{"compound": "gamma-selenious anhydride", "method": "r2SCAN and r2SCAN+rVV10", "high-frequency dielectric constant": 3.98, "phonon contribution to the static permittivity": 6.27, "refractive index": 1.99, "optical anisotropy Δn": 0.334, "sub-gap reflectivity R": 0.110, "electronic polarizability [Å³ per formula unit]": 4.96, "measured": "SeO2 (P42/mbc): refractive index 1.76 (at 589 nm), size of the birefringence 0.03 (at 589 nm)"}
{"compound": "Sc3Mo8N16 (0001) surface", "space_group": "#194", "method": "DFT-r2SCAN", "work function Φ [eV]": 7.2}
{"compound": "TaNbSe3", "space_group": "#11", "method": "DFT-r2SCAN", "C44 [GPa]": 60.1, "C55 [GPa]": 49.5, "C66 [GPa]": 37.7, "C15 [GPa]": 19.0, "C25 [GPa]": 8.9, "C35 [GPa]": 21.7}
{"compound": "Be2SiS4", "space_group": "#121", "method": "DFT-r2SCAN", "E_f [eV per atom]": -1.0}
{"compound": "Pd2Si(10-10) deposited on CsS(011)", "method": "r2SCAN+rVV10", "shortest distance across the interface [Å]": 2.21, "interface dipole [eV]": 1.98}
{"compound": "Cd3HgSeTe3", "space_group": "Cm", "method": "PET-OMAD-S (machine-learned potential)", "V/N [Å³ per atom]": 33}
{"compound": "Pr2(HPO3)3·H2O", "space_group": "P21/c", "system": "O vacancy, site 4e at 0.34 0.12 0.8, in equilibrium with the phases into which the crystal would decompose", "method": "r2SCAN with HSE06 band edges", "remark": "further charges may be stable", "defect formation energy at mid-gap [eV]": 0.36}
{"compound": "V2Ru", "space_group": "#164", "method": "DFT-PBEsol", "V/N [Å³ per atom]": 13}
{"compound": "YRhIrGa2", "space_group": "#119", "method": "DFT-r2SCAN", "400–700 nm absorption cross section per volume of a sphere in water in the small-particle limit [μm²/μm³]": 20, "700–1350 nm absorption cross section per volume of a sphere in water in the small-particle limit [μm²/μm³]": 6.3}
{"compound": "C11H9AgClN3S", "space_group": "#2", "method": "r2SCAN+rVV10 shifted to the HSE06 gap", "refractive index at 589 nm for light polarized at 8° to b": 1.64, "refractive index at 589 nm nearly parallel to a*": 2.00, "n at 589 nm along the indicatrix axis 6° from the crystallographic c axis": 2.20}
{"compound": "Cd2BeO3", "space_group": "#36", "system": "negative charge carriers (e⁻)", "method": "HSE06 + SOC", "Seebeck coefficient at 300 K and a carrier concentration of 1e+18 cm⁻³ [μV/K]": -336, "Seebeck coefficient at 300 K and a carrier concentration of 1e+19 cm⁻³ [μV/K]": -153, "Seebeck coefficient at 300 K and a carrier concentration of 1e+20 cm⁻³ [μV/K]": -43}
{"compound": "Fr2Cd2Te2S", "space_group": "#12", "method": "r2SCAN+rVV10", "hole effective mass along b [m_e]": 0.40, "hole effective mass m_h* at 15° from the (001) normal [m_e]": 1.9, "m_h* (15° from a) [m_e]": 3.4}
{"compound": "Hf2N2S", "space_group": "#71", "system": "positive charge carriers (holes)", "method": "r2SCAN + SOC", "Seebeck coefficient at 900 K and a carrier concentration of 1e+18 cm⁻³ [μV/K]": 627, "Seebeck coefficient at 900 K and a carrier concentration of 1e+19 cm⁻³ [μV/K]": 429, "Seebeck coefficient at 900 K and a carrier concentration of 1e+20 cm⁻³ [μV/K]": 235, "Seebeck coefficient at 900 K and a carrier concentration of 1e+21 cm⁻³ [μV/K]": 71}
{"compound": "RbCr(C2O4)2·2H2O", "space_group": "#12", "method": "r2SCAN+U", "width of the fully spin-polarized energy window below the VBM [eV]": 0.28, "opposite-spin conduction band edge above the CBM [eV]": 0.05}
{"compound": "PdGeO4", "space_group": "#12", "system": "negative charge carriers (e⁻)", "method": "HSE06 + SOC", "Seebeck coefficient at 600 K and a carrier concentration of 1e+18 cm⁻³ [μV/K]": -679, "Seebeck coefficient at 600 K and a carrier concentration of 1e+19 cm⁻³ [μV/K]": -480, "Seebeck coefficient at 600 K and a carrier concentration of 1e+20 cm⁻³ [μV/K]": -284, "Seebeck coefficient at 600 K and a carrier concentration of 1e+21 cm⁻³ [μV/K]": -116}
{"compound": "InGa3P2As2", "space_group": "P3m1", "method": "GFN1-xTB (tight binding)", "V/N [Å³ per atom]": 24}